DFT results

* barium yttrium zinc germanide BaYZn₂Ge₂ (P6₃/mmc, No. 194), neutral vacant Y site, 36 atoms per supercell, pure elements as reference: DFT (r2SCAN) formation energy E_f 3.23 eV
* non-crystalline C:H (69 at.% C and 31 at.% H, density 2.899 g/cm³): r2SCAN+rVV10 (remark: a learned potential made the glass) E 613 GPa, average atomic coordination 3.84, mean bond length 1.495 Å, E_form 0.385 eV/atom, pressure P 40 GPa
* intermetallic NbNiIr₂ (P4/mmm, No. 123): DFT (r2SCAN) ρλ product along the least favorable axis 19.9 ×10⁻¹⁶ Ω m², current spin polarisation P -33 %
* cesium ruthenium chloride Cs₃RuCl₆ (C2/m, No. 12): hybrid DFT (HSE06) theoretical minimum vertical gap between the valence and conduction bands 2.25 eV
* lanthanum phosphide LaP₇ (P2₁/c, No. 14), (010) face, P-terminated, with P, P and La beneath: DFT (r2SCAN) surface energy 0.81 J m⁻²
* copper gold telluride CuAuTe₂ (C2/m, No. 12): r2SCAN+rVV10 volume 23.9 Å3/atom
* V₃S₅Se (Cm, No. 8): r2SCAN+rVV10 theoretical band gap 0.00 eV
* silver tantalate (R-3, No. 148): hybrid DFT (HSE06) theoretical minimum vertical gap between the valence and conduction bands 4.01 eV, theoretical band gap including spin-orbit coupling 3.91 eV, theoretical lowest direct energy gap with spin–orbit effects 3.96 eV
* dysprosium magnesium germanide Dy₄Mg₇Ge₆ (C2/m, No. 12), (31-4) face: DFT (r2SCAN) surface energy 0.91 J m⁻²
* In₅NP₃As (Imm2, No. 44): HISS+SOC volume 23.2 Å3/atom
* lithium terbium oxide LiTbO₂ (Pnma, No. 62), hole transport: hybrid DFT (HSE06) Seebeck coefficient α for a doping density of 1e+18/cm³ at room temperature 802 uV/K, Seebeck coefficient α for a doping density of 1e+19/cm³ at room temperature 603 uV/K, Seebeck coefficient α for a doping density of 1e+20/cm³ at room temperature 405 uV/K, Seebeck coefficient α for a doping density of 1e+21/cm³ at room temperature 210 uV/K
* ZrTiCS (P6₃mc, No. 186): DFT (r2SCAN) imaginary part of the interband dielectric function at 3 eV 9.9, imaginary part of the interband dielectric function at 5 eV 12
* rutile germanium oxide, pair made of the H interstitial and a vacant Ge site: hybrid DFT (HSE06) (remark: v_Ge–H_i can rearrange into a lower defect) metastable (−1/−2) double acceptor level above the valence band 1.28 eV, metastable (−1/−2) double acceptor level below the conduction band 2.46 eV
* Cs2Zn3S4 (Ibam), electrons: r2SCAN with spin–orbit coupling Seebeck coefficient α for a doping density of 1e+18/cm³ at room temperature -423 uV/K, Seebeck coefficient α for a doping density of 1e+19/cm³ at room temperature -234 uV/K, Seebeck coefficient α for a doping density of 1e+20/cm³ at room temperature -86 uV/K, Seebeck coefficient α for a doping density of 1e+21/cm³ at room temperature -30 uV/K
* intermetallic YHfPtPd (F-43m, No. 216): DFT-PBEsol density of states N(E) averaged over approximately E_F ± 0.2 eV 0.801 states/eV per atom, mean Fermi speed 4.877 10⁵ m/s, G_Hill 19.06 GPa, modulus of elasticity (Hill average) 54.71 GPa, elastic stiffness c11 178.9 GPa, elastic stiffness c12 123.2 GPa
* Ag2SiSe3 (P21/c), Se vacancy, site 4e at 0.04 0.75 0.85: r2SCAN with HSE06 band edges (remark: further charges may be stable) (+2/0) transition level above the valence band 0.17 eV, (+2/0) transition level below the conduction band 1.51 eV
* cobalt manganese telluride Co₃MnTe₄ (P-43m, No. 215): DFT (r2SCAN) absolute value of eQV_zz/h at the manganese nucleus 6.49 MHz, position of the highest-frequency peak in the manganese NQR spectrum 1.73 MHz, Te-site V_zz -6.46 ×10²¹ V/m², asymmetry parameter of the electric field gradient at Te 0.37
* Hf8Si (I4/mmm): DFT (r2SCAN) volume 20.9 Å3/atom
* Rb₂CaCl₂Br₂ (I4/mmm, No. 139): SevenNet-l3i5 (machine-learned potential) (remark: without LO-TO splitting) highest phonon wavenumber at q = 0 (without LO–TO splitting) 254 cm-1
* intermetallic LaY₂Sn (Cmcm, No. 63): DFT (r2SCAN) DOS(E_F) 0.80 per eV per atom
* strontium titanium oxide SrTi₂O₅ (Cmcm, No. 63), vacant Sr site: the study of a defect in HSE06 (with r2SCAN's lattice and size correction) donor level below the CBM (HSE06) 2.58 eV, defect acceptor charge transition level (CTL) relative to E_V from the HSE06 hybrid functional 1.55 eV, HSE06-calculated depth ΔE of the deepest defect level from the closer of E_c and E_v 1.55 eV
* Li₈As₂Po (Immm, No. 71): DFT (r2SCAN) average Li Bader charge 0.86 e, average As Bader charge -2.54 e, average Po Bader charge -1.83 e
* graftonite-type manganese(II) orthophosphate (P2₁/c, No. 14): r2SCAN+U nearest-neighbour P–O distance 1.53 Å, nearest-neighbour Mn–O distance 2.00 Å
* nickel gallium antimonide Ni₅Ga₂Sb (I4/mmm, No. 139): DFT (r2SCAN) total spin mag. moment incl. SO coupling 0.44 μB per formula unit